First-principles data

InAlGe2O7 (Imma) / HSE06 (remark: doubtful: the cell and its end members may not have kept one structure) / energy of mixing from In2Ge2O7 and Al2Ge2O7 in the Fd-3m structure -5.075 meV/atom
CdCu2SiSSe3 (Cm) / PBEsol / volume 21.0 Å³ per atom
zinc-blende ZnSe (F-43m), interstitial Ti / DD-RSH-CAM (remark: further charges may be stable) / zero phonon line (hole capture at charge +1) 2.30 eV / emission peak if radiative (hole capture at charge +1) 1.86 eV
PbS (Pm-3m) / HSE06 / calculated band gap with spin-orbit coupling 0.00 eV [expt.: PbS (Fm-3m): band gap 0.41 eV (direct)]
Y8PTe4S3 (R-3m) / r²SCAN+rVV10 / colour CIELAB (L*) 68 / colour CIELAB (a*) 0.00 / colour CIELAB (b*) 17 / colour CIELAB (C*) 17
TaNiGe (P-62m) / LDA / density of states within about 0.2 eV of the Fermi level 0.741 states/eV per atom
Zn3Au (Pmmn) / r²SCAN / states at the Fermi level 0.21 per eV per atom
GaMo4Te4Se4 (F-43m), -1.5% (001) biaxial strain / HSE06 / net moment 0.08 μB per atom
Al22Mg7O40 (Cm), Al_Mg + Mg_Al antisite pair, charge: 0 / r²SCAN / energy to exchange two nearby atoms -0.95 eV
Y4S2TeSeH4 (C2/m) / PBEsol / energy of formation -1.48 eV per atom
La2N2S (C2/c) / HSE06 + spin-orbit coupling / undoped Seebeck coefficient with scattering by density of states (600 K) -503 μV/K / undoped Seebeck coefficient with scattering by density of states (900 K) -123 μV/K
In2ZnAg2S5 (Cm), Al-on-Zn substitution (AlZn) / DD-RSH-CAM / transition level above valence band (+1/0) 1.68 eV / transition level below conduction band (+1/0) 0.02 eV
Cd2CaLiF8 (Pmmm) / r²SCAN / nearest neighbours (Li–F) 2.27 Å / nearest neighbours (Cd–F) 2.29 Å / nearest neighbours (Ca–F) 2.32 Å
Mg3GeS4 (Cmmm) / r²SCAN+rVV10 / density 3.13 g/cm³ / energy above competing phases 86 meV/atom / cohesive energy 4.01 eV/atom
AlCs10O5 (Pnnm) / r²SCAN+rVV10 / mean Bader basin volume (Cs) 64.3 Å³ / mean Bader basin volume (Al) 3.6 Å³ / mean Bader basin volume (O) 18.6 Å³
cubic SnSrO3(110) surface, outermost layer a half layer of O, subsurface SrSnO, from the bulk band edges / r²SCAN / surface electron affinity 4.34 eV
C9H14N2O6 (P21) / r²SCAN+rVV10 / nearest neighbours (H–O) 0.98 Å / nearest neighbours (H–N) 1.02 Å / nearest neighbours (C–H) 1.08 Å / nearest neighbours (C–O) 1.22 Å / nearest neighbours (C–N) 1.34 Å
VSn3Ba4O12 (I4/mmm) / r²SCAN+U / nearest neighbours (V–O) 1.91 Å / nearest neighbours (Sn–O) 2.03 Å / nearest neighbours (Ba–O) 2.89 Å
C10H8Cl3N3OS (P-1) / r²SCAN+rVV10 / elastic constant (C11) 21.5 GPa / elastic constant (C12) 9.5 GPa / elastic constant (C13) 12.1 GPa / elastic constant (C22) 15.3 GPa / elastic constant (C23) 6.5 GPa / elastic constant (C33) 36.5 GPa
beta-Y2Si2O7 (C2/m), O vacancy, site 2c at 0 0 0.5 / HSE06 (remark: further charges may be stable) / transition level above valence band (+2/0) 4.19 eV / transition level below conduction band (+2/0) 2.40 eV
ZrHf (C2/m) / r²SCAN / unscreened plasma energy of free electrons 4.06 eV / least unscreened plasma energy over polarisations 3.99 eV / plasmonic quality −ε1/ε2 at 633 nm 0.03 / sunlight absorbed by an opaque piece 40 % / daylight through a 10 nm film 16 %
GaZnSr3 (Cmcm) / r²SCAN+rVV10 / volume 33.5 Å³ per atom
Ba3Ga3Si2SbO14 (P321) / r²SCAN0 / calculated smallest direct gap 6.554 eV / median energy of the optical transitions 13.79 eV
MgHg5Se4Te2 (P3m1), +2% biaxial strain in the (0001) plane, other dimensions held / PBEsol / lowest optical phonon at the zone centre (negative if imaginary) 15.71 cm⁻¹
cubic GeTe (Fm-3m), negative charge carriers (e⁻) / HSE06 + spin-orbit coupling / highest power factor over relaxation time (with a coefficient of at least 100 microvolt per K, 300 K) 35 ×10¹⁰ W/(m K² s)
P42/mnm SnO2(101) on Pnma TlAgTe(101) / r²SCAN+rVV10 with HSE06 band edges / valence offset (film less substrate) -2.85 eV / conduction offset (film less substrate) -0.88 eV
InIr2B2 (I4/mmm) / r²SCAN / quadrupole coupling size (B) 1.26 MHz / highest NQR line (B) 0.630 MHz
La8Bi5Te (I-4) / r²SCAN+rVV10 / density 8.05 g/cm³
FeTlFr2O4 (I-4) / r²SCAN+U / mean Bader basin volume (Fr) 35.7 Å³ / mean Bader basin volume (Tl) 19.9 Å³ / mean Bader basin volume (Fe) 9.9 Å³ / mean Bader basin volume (O) 17.0 Å³
Pt4La3Ge2Si2 (Immm) / r²SCAN / shear modulus 39.1 GPa / Young's modulus 106 GPa / Poisson ratio 0.35 / density 10.1 g/cm³ / hydrostatic bulk modulus 117 GPa / universal anisotropy index 0.29
WTa2VC3 (R3m) / PBEsol / lowest optical phonon at the zone centre (negative if imaginary) 60.49 cm⁻¹ / resistivity from phonons at 300 K (in the basal plane) 46.35 μΩ cm / resistivity from phonons at 300 K (along c) 69.87 μΩ cm / electron-phonon coupling constant λ 0.501 / electrons' mean free path at 300 K 3.375 nm
AgPtCaSr (Amm2) / r²SCAN / nearest neighbours (Pt–Ag) 2.79 Å / nearest neighbours (Ca–Ag) 3.11 Å / nearest neighbours (Sr–Pt) 3.12 Å